crystal	space group	theory	result
monoclinic LiAg5Cl6	C2/m	r²SCAN	nearest neighbours (Li–Cl) 2.62 Å; nearest neighbours (Ag–Cl) 2.73 Å
tetragonal Ni2Pt3Au	P4/mmm	r²SCAN	nearest neighbours (Ni–Pt) 2.58 Å; nearest neighbours (Au–Au) 2.76 Å
monoclinic NiRuTe4	P2_1/c	r²SCAN	nearest neighbours (Ru–Te) 2.66 Å; nearest neighbours (Ni–Te) 2.70 Å
hexagonal ZrSbH	P-6m2	r²SCAN	nearest neighbours (Zr–H) 2.18 Å; nearest neighbours (Sb–H) 2.95 Å
tetragonal ordered Cs0.5K0.5CaAs	P4mm	r2SCAN+rVV10	nearest neighbours (Ca–As) 2.94 Å; nearest neighbours (K–As) 3.51 Å; nearest neighbours (Cs–As) 3.52 Å
tetragonal Ra4Hf3S10	I4/mmm	r2SCAN+rVV10	nearest neighbours (Hf–S) 2.50 Å; nearest neighbours (Ra–S) 3.21 Å
cubic Rb4Pa3NpS12	Im-3m	r2SCAN+rVV10	nearest neighbours (Np–S) 2.60 Å; nearest neighbours (Pa–S) 2.61 Å; nearest neighbours (Rb–S) 3.69 Å
tetragonal Sr5SnSi2	I4/mcm	r²SCAN	nearest neighbours (Si–Si) 2.50 Å; nearest neighbours (Sr–Si) 3.27 Å; nearest neighbours (Sr–Sn) 3.54 Å
orthorhombic Ba8IrAu3	C222	r²SCAN	nearest neighbours (Ba–Ir) 3.03 Å; nearest neighbours (Ba–Au) 3.26 Å
triclinic Pd2Ag9Au	P-1	r²SCAN	nearest neighbours (Ag–Ag) 2.84 Å; nearest neighbours (Pd–Ag) 2.84 Å; nearest neighbours (Pd–Au) 2.86 Å
Cs2TlAgCl6	Fm-3m	r2SCAN+rVV10	nearest neighbours (Tl–Cl) 2.61 Å; nearest neighbours (Ag–Cl) 2.64 Å; nearest neighbours (Cs–Cl) 3.72 Å
rhombohedral RuRh2Pd	R-3m	r²SCAN	nearest neighbours (Ru–Rh) 2.64 Å; nearest neighbours (Pd–Pd) 2.70 Å
rhombohedral Zn3FeCr8Se16	R3m	r²SCAN	nearest neighbours (Fe–Se) 2.44 Å; nearest neighbours (Zn–Se) 2.45 Å; nearest neighbours (Cr–Se) 2.54 Å
rhombohedral CdGa4As4S	R3m	r²SCAN	nearest neighbours (Ga–S) 2.30 Å; nearest neighbours (Ga–As) 2.45 Å; nearest neighbours (Cd–S) 2.56 Å
rhombohedral BaPd2PtGa4	R-3m	r²SCAN	nearest neighbours (Pd–Ga) 2.62 Å; nearest neighbours (Pt–Ga) 2.65 Å; nearest neighbours (Ba–Ga) 3.36 Å
orthorhombic SrF2 (strontium difluoride)	Pnma	r²SCAN	nearest neighbours (Sr–F) 2.43 Å